crystal; space group; functional; remark; result
Mg2Au; Pnma; r2SCAN; -; "cell volume V 227.9 Å³; number of atoms in the cell 12"
Cu2S; Pn-3m; LDA; -; "cell volume V 113.7 Å³; number of formula units Z 2"
F₁₅Fe₃In₂; P4/mmm; r2SCAN+U; -; "cell volume V 315.2 Å³; number of formula units Z 1"
AuBr; F-43m; r2SCAN; -; cell volume V (Z = 4) 236.3 Å³
Br₂Ca₂Cu₂O₄Yb; I4/mmm; r2SCAN+U+rVV10; -; "cell volume V (22 atoms) 345.6 Å³; volume per atom 15.71 Å³"
LuOs₂Si₂; I4/mmm; PBEsol; -; "cell volume V 161.1 Å³; number of atoms in the cell 10"
Pd₂Ta; Immm; rev-vdW-DF2; -; "cell volume V 94.06 Å³; number of formula units Z 2"
Li3AsO4; Pmn21; PBE0; -; cell volume V (Z = 2) 166.4 Å³
KO₄S; P-1; HSE06; doubtful: it relaxed to a cell whose proportions differ from the given one's by over 8%; "cell volume V 196.2 Å³; number of formula units Z 2"
Hf₆Ta; I4/mmm; PET-MAD-S 1.6 (machine-learned potential); -; "cell volume V 304.5 Å³; number of formula units Z 2"
As₂C₅Hf₄Ti₄; Pmma; r2SCAN; -; "cell volume V 411.6 Å³; number of atoms in the cell 30"
C₇H₁₀Se₅; P1; BEEF-vdW; -; "cell volume V 338.3 Å³; number of atoms in the cell 22; volume per atom 15.38 Å³"
GaRh₄Ti₅; P4/mmm; r2SCAN; -; cell volume V (10 atoms) 149.2 Å³
AlH3; R-3c; PBE; -; "cell volume V (hexagonal axes) 207.2 Å³; number of atoms in the cell 24"
B20 CoSi; P2₁3; PBEsol; -; "cell volume V (Z = 4) 85.11 Å³; volume per atom 10.64 Å³"
Tl; P63/mmc; optB88-vdW; -; "cell volume V 61.52 Å³; number of atoms in the cell 2; volume per atom 30.76 Å³"
OP₃Zr₄; Cmmm; PBEsol; -; "cell volume V (16 atoms) 263.3 Å³; volume per atom 16.46 Å³"
Ge₈InMg₃; R-3m; r2SCAN; -; "cell volume V (hexagonal axes) 775.0 Å³; number of atoms in the cell 36"
MgGa2Se4; I-4; HSE06; -; "cell volume V 361.9 Å³; number of formula units Z 2"
LaN₂PaSe; I4mm; r2SCAN+rVV10; -; cell volume V (Z = 2) 193.1 Å³
YGaGe; P3m1; r2SCAN; -; "cell volume V (Z = 1) 63.09 Å³; volume per atom 21.03 Å³"
InSb; P4₂/mnm; r2SCAN; -; cell volume V (Z = 4) 297.8 Å³
RbCl; Pm-3m; r2SCAN; -; "cell volume V (Z = 1) 60.88 Å³; volume per atom 30.44 Å³"
(S2N2)(SF2)2; P-1; r2SCAN+D4; -; "cell volume V 169.4 Å³; number of atoms in the cell 10"
In₂S₄Sc; Imma; r2SCAN+rVV10; -; "cell volume V 645.1 Å³; number of formula units Z 4; volume per atom 23.04 Å³"
ZrSe2; P-3m1; PBE+D3(BJ); doubtful; cell volume V (Z = 1) 72.64 Å³
ordered W₀.₅Mo₀.₅NiP₂; P-6m2; r2SCAN; -; "cell volume V 107.2 Å³; number of atoms in the cell 8"
CH₄N₂S; P-42₁m; r2SCAN+D3(BJ); -; "cell volume V 196.9 Å³; number of formula units Z 2"
wurtzite InP; P6₃mc; PBE; -; cell volume V (Z = 2) 105.8 Å³
IS₈Ta₂; I422; r2SCAN+rVV10; -; cell volume V (Z = 4) 1034 Å³
Nb₃O₆Rb; P-62m; PBE; -; "cell volume V 166.3 Å³; number of atoms in the cell 10"
MgBe2S3; Cc; r2SCAN; -; "cell volume V 405.0 Å³; number of atoms in the cell 24"